Calculated properties

Crystal; Symmetry; Method; Result
Ba2MnZrS6; P21/c; r2SCAN; "maximum sphere-projected spin moment 3.17 μB; stabilization energy of the best altermagnetic state over the best competing magnetic state -0.4 meV per magnetic atom"
NbFeRuGa; No. 216; r2SCAN; maximum sphere-projected spin moment 0.79 μB
PdRuF6; No. 163; r2SCAN; "maximum sphere-projected spin moment 1.34 μB; stabilization energy of the best altermagnetic state over the best competing magnetic state -82 meV per magnetic atom"
Fe4RuIr5; No. 123; r2SCAN; maximum sphere-projected spin moment 3.16 μB
Cs2Br5Cl12; No. 12; r2SCAN+rVV10; maximum sphere-projected spin moment 0.21 μB
Ni2PdPt6; No. 12; r2SCAN; maximum sphere-projected spin moment 1.24 μB
NiAu2GaO4; No. 164; r2SCAN+U; maximum sphere-projected spin moment 1.45 μB
Ba3YNb2O9; No. 164; r2SCAN; maximum sphere-projected spin moment 0.16 μB